MnIrCoSi (manganese iridium cobalt silicide) (Imm2) / HSE12s / volume of the conventional unit cell (Z = 2) 102.5 Å³
B2 ScCu (Pm-3m) / PET-MAD (a learned potential that was trained on r2SCAN), at its own relaxed structure and not DFT's / volume of the conventional unit cell 34.10 Å³ / number of atoms in the cell 2 / volume per atom 17.05 Å³
Si4H8N2S2 (C2/c) / r2SCAN+rVV10 / volume of the conventional unit cell (Z = 4) 881.6 Å³
Sr2CrWO6 (Fm-3m) / PBEsol / volume of the conventional unit cell 472.5 Å³ / number of formula units Z 4